## K2PtCl4 (P4/mmm)
r²SCAN results
remark: doubtful
harmonic mean of the directional hole effective masses: 5.170 mₑ

## rhombohedral MgZnSe₂ (R3m, rhombohedral)
GGA-PBEsol results
harmonic mean of the directional hole effective masses: 0.309 mₑ
shear modulus (VRH average): 19.96 GPa
E_Hill: 53.43 GPa
elastic constant C11: 87.61 GPa
elastic constant C12: 40.68 GPa

## cubic LaAlO₃, +3% uniaxial strain parallel to [110]
PBE+D3(BJ) results
harmonic mean of the directional hole effective masses: 0.874 mₑ
ΔE vs. the undeformed cell: 10.21 meV atom⁻¹
uniaxial stress (+ tensile, − compressive): 9.798 GPa

## orthorhombic Pb₂ZrTiO₆ (Amm2, orthorhombic)
r²SCAN results
harmonic mean of the directional hole effective masses: 0.559 mₑ

## monoclinic Li₆AsPO₈ (Pm, monoclinic)
GGA-PBE results
remark: doubtful
harmonic mean of the directional hole effective masses: 3.707 mₑ

## tetragonal SiGe₅N₈ (I4̄, tetragonal), ε_biax = -0.75% in the (001) plane
GGA-PBE results
remark: doubtful
harmonic mean of the directional hole effective masses: 1.471 mₑ

## rhombohedral MnZrO₃ (R3c, rhombohedral), ε_biax = -2% in the (0001) plane
GGA-PBE results
remark: doubtful
harmonic mean of the directional hole effective masses: 6.360 mₑ

## Cu2ScGaO4 (P-3m1)
LDA results
harmonic mean of the directional hole effective masses: 0.983 mₑ

## tetragonal CdPbF₄ (P4/mmm, tetragonal)
GGA-PBEsol results
harmonic mean of the directional hole effective masses: 2.265 mₑ
shear modulus (VRH average): 24.87 GPa
E_Hill: 68.43 GPa
maximum zone-centre vibrational frequency of the computational cell: 368.2 cm-1
polycrystalline Poisson's ratio ν (Hill average): 0.376
polycrystalline P-wave velocity: 4.126 km s⁻¹

## orthorhombic InB₂AlP₄ (Amm2, orthorhombic), +1% uniaxial strain parallel to [001]
GGA-PBEsol results
remark: doubtful: the gap is so narrow that the bands may be inverted
harmonic mean of the directional hole effective masses: 0.264 mₑ

## Li3PSeS3 (Cm)
PBE+D3(BJ) results
remark: doubtful
harmonic mean of the directional hole effective masses: 1.224 mₑ

## trigonal GaAlN₂ (P3m1, trigonal), ε_biax = -2.4% in the (0001) plane
r2SCAN+D3(BJ) results
harmonic mean of the directional hole effective masses: 0.595 mₑ

## hawleyite (CdS), ε_biax = -1.5% in the (111) plane
GLLB-SC results
harmonic mean of the directional hole effective masses: 0.402 mₑ
experiment: unstrained CdS (wurtzite, zincblende): hole mass 0.8 m_e (300 K)

## wurtzite BN, ε_biax = +1.6% in the (112̄0) plane
GGA-PBEsol results
harmonic mean of the directional hole effective masses: 0.684 mₑ
shear modulus (VRH average): 369.2 GPa
E_Hill: 816.6 GPa
ΔE vs. the undeformed cell: 9.344 meV atom⁻¹
⟨σ∥⟩ (tension positive): 15.60 GPa
experiment: unstrained BN (cubic (c-BN), F-43m): shear modulus 405 GPa; unstrained BN (hexagonal, P63/mmc): Young's modulus 84 GPa (ceramic, hot-pressed, parallel direction)

## trigonal ZrSiC₂ (P3m1, trigonal)
GLLB-SC results
harmonic mean of the directional hole effective masses: 0.566 mₑ

## delta-HAlO₂ (Pmn2₁, orthorhombic), biaxially strained by +3% in the (001) plane, cell otherwise fixed
GGA-PBEsol results
remark: doubtful
harmonic mean of the directional hole effective masses: 1.102 mₑ

## tetragonal ScInN₂ (I4̄2d, tetragonal)
LDA results
harmonic mean of the directional hole effective masses: 1.644 mₑ

## tetragonal Al₂AsSb (P4̄m2, tetragonal)
GGA-PBEsol results
harmonic mean of the directional hole effective masses: 0.188 mₑ
shear modulus (VRH average): 33.17 GPa
E_Hill: 84.37 GPa
elastic constant C11: 112.5 GPa
elastic constant C12: 26.25 GPa

## rhombohedral CaCN₂ (R3̄m, rhombohedral)
TPSS results
harmonic mean of the directional hole effective masses: 0.875 mₑ

## Pb4SSeTe2 (Pmm2), +1.6% biaxial strain in the (010) plane, other dimensions held
mBJ+SOC results
harmonic mean of the directional hole effective masses: 0.116 mₑ

## tetragonal Al₂BP₃ (I4̄m2, tetragonal), +1% uniaxial strain parallel to [100]
GGA-PBEsol results
harmonic mean of the directional hole effective masses: 0.332 mₑ
ΔE vs. the undeformed cell: 0.839 meV atom⁻¹
uniaxial stress (+ tensile, − compressive): 1.568 GPa

## cubic Li₄Zn₄AsP₃ (P4̄3m, cubic)
GGA-PBEsol results
harmonic mean of the directional hole effective masses: 0.196 mₑ
shear modulus (VRH average): 52.23 GPa
E_Hill: 124.8 GPa
maximum zone-centre vibrational frequency of the computational cell: 408.6 cm-1
energy of mixing ΔE_mix (reference states: LiZnP and LiZnAs, both in space group F4̄3m): 3.671 meV atom⁻¹
polycrystalline Poisson's ratio ν (Hill average): 0.194

## cubic BAs (F4̄3m, cubic), ε_biax = -2.4% in the (001) plane
PBE+D3 results
harmonic mean of the directional hole effective masses: 0.228 mₑ
ΔE vs. the undeformed cell: 15.97 meV atom⁻¹
⟨σ∥⟩ (tension positive): -8.031 GPa

## tetragonal Sc₃GaAlN₅ (I4mm, tetragonal)
r²SCAN results
harmonic mean of the directional hole effective masses: 0.343 mₑ